Computed values

Pr2Zn6Ge3 (P-62m) by r²SCAN => spectral reflectance R(λ) at 450 nm 61 %, spectral reflectance R(λ) at 550 nm 61 %, spectral reflectance R(λ) at 633 nm 60 %, spectral reflectance R(λ) at 650 nm 60 %